Simulation summary

According to DFT-r2SCAN, monoclinic MgAl4O7 (C2/c) has a valence-band hole effective mass at an angle of 34° to the reciprocal axis a* of 2.6 mₑ, a hole eff. mass (b direction) of 6.6 mₑ and a m* of holes at 34° from the c-axis of 8.0 mₑ. According to r2SCAN+U, orthorhombic LaMn2CmO6 (Pmc2_1) has a hole effective mass along a of 2.1 mₑ, a mh* along c of 2.4 mₑ and a hole eff. mass (b direction) of 2.8 mₑ. According to r2SCAN+rVV10, monoclinic SbPF6 (Pm) has a m* of holes at 15° from the c-axis of 1.4 mₑ and a valence-band hole effective mass at an angle of 15° to the reciprocal axis a* of 6.2 mₑ. According to r2SCAN+rVV10, CsBi2Br7 (P-1) has a mh at 5° to [100] of 3.9 mₑ, a hole mass 9° off the (010) normal of 5.7 mₑ and a hole effective mass at 6 degrees from the direction perpendicular to the ab plane of 9.1 mₑ. According to r2SCAN+rVV10, orthorhombic CsTbBeSe3 (Cmcm) has a hole effective mass along a of 0.25 mₑ, a mh* along c of 3.5 mₑ and a hole eff. mass (b direction) of 5.1 mₑ. According to DFT-r2SCAN, AgCuZrS3 (Pnma) has a hole eff. mass (b direction) of 0.35 mₑ and a hole effective mass along a of 0.86 mₑ. According to r2SCAN+rVV10, orthorhombic Cs3RbOCl2 (Immm) has a hole eff. mass (b direction) of 0.33 mₑ and a hole effective mass along a of 17 mₑ. At the DFT-r2SCAN level, orthorhombic SrCuF4 (Cmc2_1) shows a hole effective mass along a of 7.6 mₑ. At the r2SCAN+rVV10 level, trigonal ordered K0.5Na0.5PbAs (P3m1) shows an effective mass of holes in the a–b plane of 0.60 mₑ and a mh* along c of 0.24 mₑ. According to DFT-r2SCAN, Ba2AgOsO6 (I4/m) has an effective mass of holes in the a–b plane of 9.7 mₑ and a mh* along c of 14 mₑ. At the r2SCAN+U+rVV10 level, triclinic Li2TlMnCl6 (P-1) shows an effective mass of holes in a direction inclined at 12° to [1−11] of 0.51 mₑ, an effective mass of holes in a direction inclined at 11° to [110] of 1.6 mₑ and an effective mass of holes in a direction inclined at 25° to [1−1−1] of 2.5 mₑ. At the r2SCAN+rVV10 level, monoclinic Sr3Th2HfP6 (C2/m) shows a hole effective mass along a of 0.40 mₑ, a hole eff. mass (b direction) of 0.40 mₑ and a hole effective mass mh* normal to the (001) plane of 0.76 mₑ. According to DFT-r2SCAN, monoclinic Na3Sr2PaO6 (C2/m) has an effective mass of holes in a direction inclined at 7° to [101] of 2.3 mₑ, a hole eff. mass (b direction) of 5.1 mₑ and an effective mass of holes in a direction inclined at 4° to [10−1] of 8.1 mₑ. According to DFT-r2SCAN, monoclinic BaMnSi2S6 (C2/c) has a mh at 8° to [100] of 2.3 mₑ, a hole effective mass at 8 degrees from the direction perpendicular to the ab plane of 4.7 mₑ and a hole eff. mass (b direction) of 8.9 mₑ. According to r2SCAN+U, Ba3ZnW2O9 (C2) has a hole eff. mass (b direction) of 2.7 mₑ, an effective mass of holes in a direction inclined at 21° to [10−1] of 4.8 mₑ and a [101] hole mass of 5.4 mₑ. According to r2SCAN+rVV10, monoclinic RhTeI (C2/m) has a hole eff. mass (b direction) of 1.1 mₑ, a hole effective mass at 10 degrees from the direction perpendicular to the ab plane of 1.2 mₑ and a mh at 10° to [100] of 1.7 mₑ.